{"formula": "RbHoO2", "sg": "R-3m", "case": "at 600 K", "xc": "r2SCAN", "κ_L along a [W/(m·K)]": 4.6, "lattice contribution to the b-axis thermal conductivity [W/(m·K)]": 4.6, "lattice thermal conductivity along [001] [W/(m·K)]": 2.2}
{"formula": "NaZnAl", "sg": "Pnma, no. 62", "xc": "PBEsol", "B_0 [GPa]": 42}
{"formula": "CrIn2SnAs4", "sg": "I-42m, no. 121", "case": "(213) facet", "xc": "r2SCAN+rVV10", "surface energy γ [J m-2]": 0.79}
{"formula": "Ca2Pt2Au", "sg": "C2/c", "xc": "r2SCAN", "C_abs/V of a small sphere in water (400–700 nm) [μm²/μm³]": 18, "C_abs/V of a small sphere in water (700–1350 nm) [μm²/μm³]": 7.1}
{"formula": "GdNiBC", "sg": "P4/nmm, no. 129", "xc": "r2SCAN", "shortest B–C bond length [Å]": 1.49, "shortest Ni–B bond length [Å]": 2.10, "shortest Gd–C bond length [Å]": 2.47}
{"formula": "cubic BAs(110) with a hexagonal CdS(11-20) overlayer", "xc": "r2SCAN+rVV10 with HSE06 band edges", "valence band offset E_v(CdS) − E_v(BAs) [eV]": -1.58, "conduction band offset E_c(CdS) − E_c(BAs) [eV]": -1.14}
{"formula": "Pn-3m Ag2O(110) on Pm-3m SrTiO3(110)", "xc": "r2SCAN+rVV10 with HSE06 band edges", "valence band offset E_v(Ag2O) − E_v(SrTiO3) [eV]": 1.33, "conduction band offset E_c(Ag2O) − E_c(SrTiO3) [eV]": -0.975}
{"formula": "Ti2FeRhSb2", "sg": "R3m", "xc": "r2SCAN", "shortest Fe–Sb bond length [Å]": 2.55, "shortest Ti–Fe bond length [Å]": 2.59, "shortest Ti–Rh bond length [Å]": 2.61}